First-principles data

When C28H32N6 [P-1] is calculated with r2SCAN+rVV10, the valence-band separation E_v1 − E_v2 is 0.07 eV.

When ordered Mg0.25Hg0.25Zn0.5Se [I-42m] (temperature: 300, mass of: Hg, mass: 65.4) is calculated with Boltzmann equation in r2SCAN, with Hg's mass set to 65.4, the off-diagonal share of the phonon thermal conductivity at 300 K from r2SCAN Boltzmann transport with one atomic species assigned a different mass is 3.00 %, the four-phonon scattering fraction for heat-carrying modes at 300 K from the Boltzmann transport equation with r2SCAN and an altered atomic mass for one element is 26.0 %, the mean free path above which phonons carry half of the heat at 300 K (Boltzmann transport equation, r²SCAN, altered mass for one element) is 64.8 nm, the BTE-calculated LTC along the a axis at 300 K using r2SCAN with one element assigned a different mass is 4.53 W m-1 K-1, the κ_L along b at 300 K (r2SCAN, phonon BTE, modified mass for one element) is 4.53 W m-1 K-1 and the c-axis lattice thermal conductivity at 300 K from the Boltzmann transport equation in r2SCAN with the atomic mass of one element altered is 3.56 W m-1 K-1.

We ran r2SCAN+rVV10 with HSE06 band edges on Fm-3m PrH2(110) on I4/mmm Ba2PbO4(001) (remark: this method failed a lab check: a barrier's change between two metals on one substrate; 4f levels left out) and found that its Schottky barrier to the conduction band is -0.13 eV and its Schottky barrier to the valence band is 2.54 eV.

We ran optPBE-vdW on Fe2CoNi3 [P2/m] and found that its average DOS within approximately ±0.2 eV of the Fermi level is 0.788 states/eV per atom, its spin polarization near E_F is -59.90 % and its maximum local spin moment is 2.650 μ_B.

We ran HSE on Cd2Al [Cmmm] (on the lattice of Zn2Al) (remark: without LO-TO splitting) and found that its highest phonon wavenumber at q = 0 (without LO–TO splitting) is 308 1/cm.

When ordered Ba1.5Sr0.5PbS4 [C2] is calculated with r²SCAN, the lowest zone-center optical phonon frequency (negative if imaginary) is 48.50 1/cm, the average high-frequency dielectric constant is 5.479 and the zero-frequency electronic refractive index (directional average) is 2.341.

We ran r2SCAN+rVV10 shifted to the HSE06 gap on CdSn2F6·6H2O [P-1] and found that its photon energy hν at the 1 per micron onset of direct absorption is 5.48 eV, its calculated offset of the absorption onset above the band gap is 0.18 eV, its photon energy hν at the 10 per micron onset of direct absorption is 5.88 eV, its direct-transition absorption coefficient α(589 nm) is 0.00 per μm and its ideal solar cell efficiency for a 0.5 μm thick absorber with direct absorption only is 0.0 %.

We ran HSE on Cd3In2GaP3Se3 [Cm] (at 3 GPa) (remark: without LO-TO splitting) and found that its highest phonon wavenumber at q = 0 (without LO–TO splitting) is 372 1/cm.

We ran r²SCAN on Pt2GaBi [P2_1/m] and found that its ε_2^inter(3 eV) is 12 and its ε_2^inter(5 eV) is 8.8.

We ran r2SCAN+U on CuV2(P2O7)2 [P21/c] and found that its conduction-band effective mass is 13.00 mₑ.

When ZrZnGa2 [P4/mmm] is calculated with HSE, the lowest zone-center optical phonon frequency (negative if imaginary) is 127.9 1/cm.

When Ag3Bi3TiS8 [R-3m] is calculated with HSE06 + SOC, the ratio of a-axis electrical conductivity to relaxation time at 600 K without doping is 0.0020 ×10¹⁸ per Ω m s, the ratio of a-axis electrical conductivity to relaxation time at 900 K without doping is 0.072 ×10¹⁸ per Ω m s, the σ_cc/τ at zero doping and T = 600 K is 0.00090 ×10¹⁸ per Ω m s and the σ_cc/τ at zero doping and T = 900 K is 0.036 ×10¹⁸ per Ω m s.

When Sr2RhAuN [P4/mmm] is calculated with r²SCAN, the lattice constant a is 5.379 Å, the c-axis length is 3.785 Å, the calculated density is 7.416 g/cc, the mean NN distance is 2.491 Å and the mean interatomic distance between nitrogen and its 2 nearest neighbouring atoms is 1.892 Å.

We ran r2SCAN+rVV10 on In2GeSe4 [C2/m] and found that its mean atoms-in-molecules (AIM) basin volume for In is 17.0 Å³, its mean atoms-in-molecules (AIM) basin volume for Ge is 17.8 Å³ and its mean atoms-in-molecules (AIM) basin volume for Se is 30.6 Å³.

When SrGaSi [Pmmm] is calculated with r²SCAN, the ε_2^inter(3 eV) is 12 and the ε_2^inter(5 eV) is 7.5.

When H in an interstitial position in Be3Ge2SiAs6 [I-42d] is calculated with the study of a defect (r2SCAN+rVV10, against HSE06's band edges), the mid-gap defect formation energy in the most favourable chemical-potential limit is 2.13 eV.

When SrGdAgTe2Se [Cmcm] is calculated with r2SCAN+rVV10, the zz component of the Se electric-field-gradient tensor in its principal axis system is -8.62 ×10²¹ V/m² and the (V_xx − V_yy)/V_zz at the Se site is 0.83.

When conduction electrons in Li2CeN2 [P-3m1] is calculated with HSE06 + SOC (remark: The electrons are so heavy that they may hop rather than move in bands, which the calculation assumes), the thermopower at 600 K for a doping level of 1e+18 cm⁻³ is -878 μV/K, the thermopower at 600 K for a doping level of 1e+19 cm⁻³ is -679 μV/K, the thermopower at 600 K for a doping level of 1e+20 cm⁻³ is -481 μV/K and the thermopower at 600 K for a doping level of 1e+21 cm⁻³ is -283 μV/K.

When CsHo2Ag3Te5 [Cmcm] is calculated with r2SCAN+rVV10, the Cs phonon band center is 61 1/cm, the Ag phonon band center is 77 1/cm, the Ho phonon band center is 85 1/cm and the Te phonon band center is 104 1/cm.

When conduction electrons in BaGeOF4 [Pbcm] is calculated with HSE06 + SOC, the thermopower at 300 K for a doping level of 1e+18 cm⁻³ is -416 μV/K, the thermopower at 300 K for a doping level of 1e+19 cm⁻³ is -224 μV/K and the thermopower at 300 K for a doping level of 1e+20 cm⁻³ is -75 μV/K.

We ran r²SCAN on Sc6CN2(20-1) [C2/m] and found that its surface energy σ is 1.4 J m⁻².

We ran r2SCAN with HSE06 band edges on a vacant F site in lithium hydrazinium fluoroberyllate [Pna2_1] (4a site at x = -0.0, y = 0.86, z = 0.48, in equilibrium with the competing phases the host would decompose into) (remark: further charges may be stable) and found that its defect formation energy with E_F halfway between the VBM and CBM is 1.94 eV.

We ran r2SCAN+rVV10 on LaOF(001) deposited on WS2(0001), coincidence cell 2 and found that its work per unit area to separate the interface into two free surfaces is 0.369 J m⁻², its shortest film–substrate distance is 2.87 Å and its interface dipole potential is 0.0387 eV.

When AcB2O4Br [P-1] is calculated with r2SCAN shifted to the HSE06 gap, the n(589 nm) at 21° from c is 1.81, the index of refraction at 39° to the a-axis for a wavelength of 589 nm is 1.84 and the index of refraction at 36° to the b-axis for a wavelength of 589 nm is 1.84.